Computed values

Compound, Space group, Functional, Remark, Result
ordered RbVBr2.5Cl0.5, "Amm2, No. 38", MACE-MPA-0 (machine-learned potential), not the ground state, unit cell volume (20 atoms) 635.0 Å³
Mg6Se5S, C2/m, r²SCAN, -, cell volume 477.6 Å³; number of formula units Z 2
La4NiPd3, "Pmm2, No. 25", r²SCAN, -, volume of the unit cell 199.3 Å³; number of atoms in the cell 8; volume per atom 24.91 Å³
MnPbPd6, "R-3m, No. 166", r²SCAN, -, unit-cell volume (hexagonal axes) 762.7 Å³; number of formula units Z 6; volume per atom 15.89 Å³